Calculated properties

r2SCAN+rVV10 gives CuOF2 (C2/m) a bulk modulus of 29 GPa. r2SCAN meta-GGA gives Al3InN3P (#8) a bulk modulus of 102 GPa.